Q: What does DFT (r2SCAN) give for Na3O(OH) [Ima2]?
A: The m*_DOS (electrons) is 0.43 m₀, the effective density of states in the conduction band at 300 K is 7e+18 cm^-3, the E_CB2 − E_CB1 is 3.62 eV, the hole mass is 5.5 m₀, the m_dh* is 20 m₀ and the effective density of states for holes at T = 300 K is 2.3e+21 cm^-3.

Task: estimate the r2SCAN+U result for ZnNiF4 [C2/c].
Answer: m*_DOS (electrons) 0.48 m₀, effective density of states in the conduction band at 300 K 8.4e+18 cm^-3, gap to the next-higher conduction band in the same spin channel 0.42 eV, hole mass 10 m₀, m_dh* 14 m₀ and effective density of states for holes at T = 300 K 1.3e+21 cm^-3

Q: What does DFT (r2SCAN) give for Hg2VO3(PO4) [Cm]?
A: The m*_DOS (electrons) is 1.5 m₀, the effective density of states in the conduction band at 300 K is 4.7e+19 cm^-3, the E_CB2 − E_CB1 is 0.04 eV, the hole mass is 1.4 m₀, the m_dh* is 1.9 m₀ and the effective density of states for holes at T = 300 K is 6.8e+19 cm^-3.

Q: What does r2SCAN+U give for Li4CrNbO6 (lithium chromium niobium oxide) [C2]?
A: The m*_DOS (electrons) is 2.7 m₀, the effective density of states in the conduction band at 300 K is 1.1e+20 cm^-3, the gap to the next-higher conduction band in the same spin channel is 0.14 eV, the hole mass is 44 m₀, the m_dh* is 27 m₀ and the effective density of states for holes at T = 300 K is 3.5e+21 cm^-3.